Computed values

HSE06 predicts that K2NiH4 (I4/mmm, no. 139) has a calculated smallest direct gap of 3.08 eV.
r2SCAN gives alpha-LiGaO2 a calculated smallest direct gap of 5.08 eV. In the lab, LiGaO2 (Pna21) shows a band gap of 5.2 eV.
HSE06 predicts that KNbW2Se6 (P-62m) has a calculated smallest direct gap of 1.59 eV.
HSE06 gives CoMnSe2 (P-4m2) a calculated smallest direct gap of 2.36 eV.